DFT results

formula & symmetry & functional & result \\
\hline
Ga4Al3InP8 & Pm & MACE-MPA-0 (machine-learned potential) & unit cell volume 344.4 Å³; number of formula units Z 1 \\
EuSn$_2$O$_2$(OH)$_2$ & P2$_1$ & r²SCAN+rVV10 & unit cell volume (18 atoms) 263.9 Å³; volume per atom 14.66 Å³ \\
Zn2Si & Fm-3m & PET-OMat-S (machine-learned potential) & unit cell volume (Z = 4) 206.3 Å³ \\
Pd3Nb2Se8 & Pbam & DFT-PBEsol & unit cell volume (26 atoms) 576.4 Å³ \\
LaCu$_9$Ag$_2$ & R$\bar{3}$m & DFT-r2SCAN & unit cell volume (hexagonal axes, Z = 3) 518.8 Å³ \\
TiTaMo & Cm & DFT-r2SCAN & unit cell volume 100.4 Å³; number of formula units Z 2 \\
Ta$_2$O$_5$ & Cm & r²SCAN+rVV10 & unit cell volume (Z = 6) 534.6 Å³; volume per atom 12.73 Å³ \\
YNiHgZn$_3$ & R3m & DFT-r2SCAN & unit cell volume (hexagonal axes) 296.1 Å³; number of atoms in the cell 18 \\
Pt3Ag2Au & P4/mmm & PET-OMat-S (machine-learned potential) & unit cell volume (Z = 1) 99.53 Å³ \\
Sr$_2$Au$_3$Ga & Pmm2 & HSE12s+SOC & unit cell volume 153.4 Å³; number of atoms in the cell 6; volume per atom 25.57 Å³ \\
RbMgAs & P4/nmm & PBEsol+D3(BJ) & unit cell volume 159.3 Å³; number of atoms in the cell 6; volume per atom 26.55 Å³ \\
Rb2Pu3MoO12 & C2 & DFT-r2SCAN & unit cell volume (Z = 2) 648.4 Å³ \\
SrAg$_2$Sn$_2$ & I4/mmm & DFT-PBEsol & unit cell volume 248.4 Å³; number of formula units Z 2; volume per atom 24.84 Å³ \\
Ag3PO4 & P-43n & r²SCANh & unit cell volume 217.4 Å³; number of atoms in the cell 16 \\
ScTe & P$\bar{6}$m2 & r²SCAN+rVV10 & unit cell volume 50.58 Å³; number of atoms in the cell 2 \\
TmCuMo$_2$O$_8$ & P2/c & DFT-r2SCAN & unit cell volume 283.7 Å³; number of atoms in the cell 24 \\
In3Ga2Sb5 & C2 & DFT-r2SCAN & unit cell volume 650.5 Å³; number of atoms in the cell 20; volume per atom 32.53 Å³ \\
Na14Mg2S9 & P-3 & DFT-r2SCAN & unit cell volume (Z = 1) 591.0 Å³ \\
K$_3$ClF$_2$ & Immm & r²SCAN+rVV10 & unit cell volume 278.3 Å³; number of atoms in the cell 12; volume per atom 23.19 Å³ \\
SnPbGe$_2$ & Pmc2$_1$ & DFT-r2SCAN & unit cell volume 241.7 Å³; number of atoms in the cell 8 \\
Na$_4$CaOs$_3$O$_{12}$ & P3 & DFT-r2SCAN & unit cell volume (Z = 1) 246.6 Å³; volume per atom 12.33 Å³ \\
K$_2$TaSbO$_6$ & Fm$\bar{3}$m & SevenNet-0 (machine-learned potential) & unit cell volume (40 atoms) 521.3 Å³; volume per atom 13.03 Å³ \\
Al2NP & R3m & PET-OMat-S (machine-learned potential) & unit cell volume (hexagonal axes, Z = 3) 182.6 Å³ \\
KTlHg$_2$Sb$_2$ & P$\bar{3}$m1 & MACE-MPA-0+D3(BJ) (machine-learned potential) & unit cell volume 190.5 Å³; number of atoms in the cell 6; volume per atom 31.75 Å³ \\